Simulation summary

LiSrGaP2 in I-4m2 was studied in WC, where its cell volume equals 195.0 Å³ and its number of formula units Z equals 2. Rb2Cd3ScF12 in R-3m was studied in r2SCAN meta-GGA, where its unit cell volume (hexagonal axes, Z = 3) equals 1012 Å³. YGaPbSi in P4/mmm was studied in SevenNet-l3i5 (machine-learned potential), where its volume of the conventional unit cell equals 186.0 Å³, its number of formula units Z equals 2 and its volume per atom equals 23.24 Å³. Mg₂NbAu₃ in P4/mmm was studied in PET-OMat-S (machine-learned potential), where its conventional cell volume equals 106.9 Å³ and its number of atoms in the cell equals 6. GaOCl in Cmcm was studied in r²SCAN+rVV10, where its conventional cell volume equals 201.0 Å³ and its number of atoms in the cell equals 12. Ba4TeSI2 in Cmmm was studied in GGA-PBEsol, where its unit-cell volume (16 atoms) equals 610.0 Å³. Within HSE06 hybrid DFT, CoNiGe4 in R-3m is found to have a conventional cell volume (hexagonal axes) of 264.9 Å³, a number of atoms in the cell of 18 and a volume per atom of 14.72 Å³. Rb₂Pd₂US₄ in C2/m was studied in r2SCAN meta-GGA, where its conventional cell volume (18 atoms) equals 435.1 Å³. Within r2SCAN meta-GGA, ZnBAlS₄ in I-4 is found to have a unit cell volume of 262.2 Å³, a number of formula units Z of 2 and a volume per atom of 18.73 Å³. TaPtGe in P2₁/m was studied in MS-PBEl, where its cell volume V equals 95.73 Å³ and its number of atoms in the cell equals 6. Within HSE06 hybrid DFT, Ba₂IrNbO₆ in Fm-3m is found to have a cell volume V of 527.6 Å³, a number of formula units Z of 4 and a volume per atom of 13.19 Å³. Within EAM (force field), Fe₂CoPd₅ in P4/mmm is found to have a volume of the unit cell (8 atoms) of 109.2 Å³ and a volume per atom of 13.66 Å³. LiMn₂AgN in P4/mmm was studied in r2SCAN meta-GGA, where its unit cell volume equals 65.15 Å³ and its number of atoms in the cell equals 5. Within GGA-PBEsol, CsGdHgSe₃ in Cmcm is found to have a unit cell volume (24 atoms) of 739.4 Å³. Cs3RbBr4F4 in Amm2 was studied in r²SCAN+D4, where its volume of the unit cell equals 710.2 Å³ and its number of formula units Z equals 2. AlTaO₄ in Cmc2₁ was studied in MACE-MPA-0 (machine-learned potential), where its cell volume (24 atoms) equals 293.9 Å³. Nb₄VC₅ in I4/m was studied in r2SCAN meta-GGA, where its cell volume V equals 218.2 Å³, its number of atoms in the cell equals 20 and its volume per atom equals 10.91 Å³. ZnNiSb₂O₅ in P1 was studied in r²SCAN+U+rVV10, where its unit cell volume (Z = 6) equals 833.8 Å³. Within GGA-PBEsol, MgHgSi2O6 in R3 is found to have a unit-cell volume (hexagonal axes) of 296.6 Å³ and a number of formula units Z of 3. Within r2SCAN meta-GGA, Pb₂TiO₃F₂ in P4/nmm is found to have a volume of the unit cell (16 atoms) of 229.4 Å³. delta-HfN was studied in r2SCAN meta-GGA, where its unit cell volume equals 91.83 Å³ and its number of atoms in the cell equals 8. Rb₂BaThSe₄ in P2/m was studied in r2SCAN meta-GGA, where its unit cell volume (Z = 1) equals 287.3 Å³. Within DFT-LDA, Cu₂HgIn₂Se₅ in Cm is found to have a volume of the unit cell (20 atoms) of 489.7 Å³. CsGdCdSe3 in Cmcm was studied in r2SCAN meta-GGA, where its unit cell volume (24 atoms) equals 781.0 Å³.